Sr2CuO2(CO3) (I-42m) by r2SCAN+U -> energy above the hull (EAH) 28 meV atom⁻¹, mass per unit volume 4.78 g/cc
monoclinic C₁₂H₁₂CaN₂O₈ (P2₁/c) by r2SCAN+rVV10 -> energy above the hull (EAH) 266 meV atom⁻¹, atomization energy per atom 5.03 eV/atom, mass per unit volume 1.75 g/cc
orthorhombic Cl3 Cr1 F1 K2 (Immm) by r2SCAN+U -> energy above the hull (EAH) 5 meV atom⁻¹, mass per unit volume 2.57 g/cc
tetragonal Al2 Ba1 Te4 (I4/m) by r2SCAN+rVV10 -> energy above the hull (EAH) 70 meV atom⁻¹, atomization energy per atom 3.81 eV/atom, mass per unit volume 4.82 g/cc, formation enthalpy with spin-orbit coupling -0.982 eV/atom
CaBiO(CO3)F (Pcca) by r2SCAN -> energy above the hull (EAH) 0.0 meV atom⁻¹, atomization energy per atom 5.32 eV/atom, mass per unit volume 5.86 g/cc, formation enthalpy with spin-orbit coupling -2.227 eV/atom; vs observed: CaBiO(CO3)F (kettnerite): density = 5.8 g/cm³
triclinic Cr1 F8 In2 Sr1 (P1̄) by r2SCAN+U -> energy above the hull (EAH) 79 meV atom⁻¹, mass per unit volume 4.79 g/cc
monoclinic Cs1 Rb1 Sn1 Zn1 (P2₁/m) by r2SCAN -> energy above the hull (EAH) 0.0 meV atom⁻¹, atomization energy per atom 1.79 eV/atom, mass per unit volume 4.02 g/cc, formation enthalpy with spin-orbit coupling -0.250 eV/atom
rhombohedral Gd1 Li1 Se2 (R3̄m) by r2SCAN -> energy above the hull (EAH) 0.0 meV atom⁻¹, atomization energy per atom 4.58 eV/atom, mass per unit volume 5.64 g/cc